Simulation summary

* AcRhO$_{3}$ [Pnma, #62]: r2SCAN+rVV10 E$_{f}$ -2.43 eV atom⁻¹
* V2Ru3 [I4/mmm]: LDA E$_{f}$ -0.15 eV atom⁻¹
* YCu$_{3}$Te$_{3}$ [Pnnm, #58]: r²SCAN E$_{f}$ -0.64 eV atom⁻¹
* Hf$_{2}$Ge [I4/mcm, #140]: r²SCAN E$_{f}$ -0.72 eV atom⁻¹
* Tl$_{2}$PaF$_{7}$ [C2/c, #15]: r²SCAN E$_{f}$ -3.29 eV atom⁻¹
* InGe$_{2}$NbO$_{8}$ [I$\bar{4}$m2, #119]: r²SCAN E$_{f}$ -2.07 eV atom⁻¹
* Ag$_{3}$Sb$_{11}$ [Cm, #8]: LDA (remark: doubtful: it includes the strain energy of another functional's geometry) E$_{f}$ 0.20 eV atom⁻¹
* C$_{12}$H$_{6}$N$_{4}$O$_{2}$S$_{2}$ [P2$_{1}$/c, #14]: r2SCAN+rVV10 E$_{f}$ 0.03 eV atom⁻¹
* LaNiIrO$_{6}$ [P1, #1]: r²SCAN E$_{f}$ -1.53 eV atom⁻¹
* IrSn$_{2}$ [Fm$\bar{3}$m, #225]: r2SCAN+rVV10 E$_{f}$ -0.31 eV atom⁻¹
* C14H15NO5 [P1]: r2SCAN+rVV10 E$_{f}$ -0.35 eV atom⁻¹
* PtAl$_{4}$Sn [P4/mmm, #123]: PBEsol E$_{f}$ -0.38 eV atom⁻¹
* WN$_{2}$ [Fd$\bar{3}$m, #227]: HSE06 E$_{f}$ -0.15 eV atom⁻¹
* YSAG (Y$_{3}$Sc$_{2}$Al$_{3}$O$_{12}$): HSEsol E$_{f}$ -3.65 eV atom⁻¹
* Y$_{3}$PSb$_{2}$ [P$\bar{3}$m1, #164]: HSE06 E$_{f}$ -1.52 eV atom⁻¹
* YZnIn2 [P4/mmm]: HSE06 (remark: doubtful: it includes the strain energy of another functional's geometry) E$_{f}$ -0.46 eV atom⁻¹
* CsTlSe [P4/nmm, #129]: PET-OMAD-S (machine-learned potential) E$_{f}$ -0.71 eV atom⁻¹
* ordered Ge$_{0.75}$Sn$_{0.25}$C [Pm, #6]: HSE06 (remark: doubtful: it includes the strain energy of another functional's geometry) E$_{f}$ 0.97 eV atom⁻¹
* NaLi2LaSb2 [P-3m1]: r²SCAN E$_{f}$ -1.02 eV atom⁻¹
* CaPt$_{3}$Si$_{2}$ [C2/m, #12]: r²SCAN E$_{f}$ -0.95 eV atom⁻¹
* LiGaTi2O6 [R3]: r²SCAN E$_{f}$ -2.86 eV atom⁻¹
* Gd$_{2}$O$_{3}$ [R$\bar{3}$c, #167]: r²SCAN E$_{f}$ -3.67 eV atom⁻¹ [measured: Gd2O3 (Ia-3): formation enthalpy -1839 kJ/mol]
* Rb$_{3}$Tb$_{2}$DyO$_{6}$ [C2/m, #12]: r²SCAN E$_{f}$ -2.96 eV atom⁻¹
* Ba$_{3}$PbBr$_{4}$F$_{4}$ [P4mm, #99]: r2SCAN+rVV10 E$_{f}$ -3.07 eV atom⁻¹